Simulation summary

r2SCAN+U gives Mn5P6O22 (P21/c, No. 14) an avg. Bader vol. (Mn) of 8.7 Å^3, an avg. Bader vol. (P) of 2.8 Å^3 and an avg. Bader vol. (O) of 15.7 Å^3.
r2SCAN meta-GGA predicts that BaLiCl3 (Pm-3m, No. 221) has a formation energy relative to the convex hull of 56 meV atom⁻¹, a crystal binding energy relative to isolated atoms of 4.04 eV atom⁻¹ and a theoretical density of 3.62 g cm⁻³.
r2SCAN+rVV10 predicts that aluminum monotelluride (P63/mmc, No. 194) has a formation energy relative to the convex hull of 2 meV atom⁻¹, a crystal binding energy relative to isolated atoms of 3.56 eV atom⁻¹, a theoretical density of 4.09 g cm⁻³ and a ΔH_f (incl. SOC) of -0.431 eV atom⁻¹.
r2SCAN meta-GGA predicts that Ni9MgSb2 (P4/mmm, No. 123) has a Fermi-level density of states g(E_F) in the presence of SOC of 0.47 per eV per atom.
r2SCAN+rVV10, against HSE06's band edges predicts that a H_i center in Sn2Mg2As3P (C2, No. 5) has a deepest defect level measured from the nearest band edge of 0.35 eV, a defect donor level below the conduction band edge of 0.35 eV, an acceptor transition level relative to the valence band maximum of 1.14 eV and a ΔE_form(H_i, q = +1) at the VBM of 0.61 eV.
r2SCAN with HSE06 band edges predicts that Si on As's site in quartz-type BAsO4 (P3121) (remark: further charges may be stable) has an unpaired-spin count for q = 0 of 1 and an unpaired-spin count for q = -1 of 0.00.
r2SCAN+rVV10 with HSE06 band edges gives GaN (110) [F-43m] covered by C (0001) [P63/mmc] (remark: this method failed a lab check: a barrier's change between two metals on one substrate) an electron injection barrier of 1.06 eV and a hole injection barrier of 1.95 eV. Measurements on C on GaN find a Schottky barrier for electrons of 0.73 eV (transferred CVD graphene contact, zero bias, thermionic emission J-V-T) and a Schottky barrier for holes of 1.68 eV (film, 6.9e+17 carriers per cm³, p-type; CVD monolayer graphene contact annealed at 550 C; thermionic field emission fit, contact resistance vs temperature).
r2SCAN+rVV10 gives a film of VRh3 (111) [Pm-3m] on SrSb2O6 (11-20) [P-31m] a shortest distance across the interface of 1.80 angstrom and an interface dipole (ID) of 0.116 eV.
r2SCAN meta-GGA gives Pt2Pd3Ta2 (C2/m, No. 12) a L* (CIELAB colour) of 77, an a* of 2, a CIELAB b* (+ yellow, − blue) of -3 and a CIE 1976 a,b chroma of 4.
r2SCAN+rVV10 predicts that Li5I4Br (P3m1, No. 156) has a formation energy relative to the convex hull of 10 meV atom⁻¹, a crystal binding energy relative to isolated atoms of 2.97 eV atom⁻¹, a theoretical density of 3.38 g cm⁻³ and a ΔH_f (incl. SOC) of -1.416 eV atom⁻¹.
r2SCAN+D3(BJ)-ATM predicts that LuSc3Zn2In2 (I4mm) has an electronic density of states near the Fermi level (within about 0.4 eV) of 0.597 states/eV per atom and an energy of mixing ΔE_mix (reference states: Sc2ZnIn and Lu2ZnIn, both in space group P4/mmm) of 3.675 meV atom⁻¹.
r2SCAN+D3(BJ) gives the (100) surface of strontium peroxide (Cmcm, No. 63) (t_film = 5.2 Å) a calculated bandgap energy of 3.03 eV.
r2SCAN meta-GGA predicts that Al6AgPdBa2 (R-3m, No. 166) has an EFG V_zz (Ba) of -11.0 ×10²¹ V/m², a Ba quadrupolar asymmetry parameter η_Q of 0.00, a size of the Ba NMR quadrupolar coupling C_Q of 62.7 MHz, a maximum barium nuclear quadrupole resonance (NQR) frequency of 31.3 MHz, an EFG V_zz (Pd) of 0.24 ×10²¹ V/m² and a Pd quadrupolar asymmetry parameter η_Q of 0.00.
PET-OMAD-S (machine-learned potential) gives Al5P3As2 (Imm2) a bulk modulus of 77 GPa.
HSE06 hybrid DFT predicts that the (11-20) surface of Hf4C2SiGe (P-6m2) (6.5 Å film) (remark: doubtful: the cell's symmetry or starting geometry may have kept it from a lower structure) has a work function Φ of 3.28 eV.
DFT-LDA gives Hf2NbAg (P4/mmm) a formation enthalpy of -0.06 eV atom⁻¹.
HSE06 hybrid DFT predicts that famatinite Cu3SbS4 (remark: doubtful) has a calculated direct band gap of 0.435 eV. Experiment gives it a band gap of 0.74 eV (famatinite, 298 K).
HSE06 hybrid DFT gives the (111) surface of AuLaOSe (Cmme, No. 67) (terminated by half a plane of Au, with Se beneath, from the bulk band edges) an E_vac − E_VBM of 5.40 eV.
DD-r2SCANH with spin-orbit coupling predicts that strontium aluminum niobate (Fm-3m, No. 225) has a calculated bandgap energy of 5.46 eV.
PET-OMat-S (machine-learned potential) gives Mo2ZrN3 (P4/nmm, No. 129) a formation enthalpy of -0.76 eV atom⁻¹.
HSE06 hybrid DFT gives a H_i center in AlZn2CuS4 (I-42m, No. 121) a charge-state transition level (+1/-1) referenced to the VBM of 1.70 eV and a charge-state transition level (+1/-1) under the CBM of 1.38 eV.
r2SCAN+rVV10 gives C10H9NO6 (P-1, No. 2) an average volume per atom of 9.2 A^3/atom.
r2SCAN meta-GGA gives Pd12Cu3In (P4/mmm) a Pd 4d projected DOS at the Fermi level (states/eV per Pd atom) of 1.11, a Cu 3d projected DOS at the Fermi level (states/eV per Cu atom) of 0.19, an In 5s projected DOS at the Fermi level (states/eV per In atom) of 0.15 and an In 5p projected DOS at the Fermi level (states/eV per In atom) of 0.23.
r2SCAN meta-GGA predicts that Au8Si (I4/mmm, No. 139) has a real part ε_1 of the complex permittivity for 633 nm light of -14 and an ε″(633 nm) of 8.7.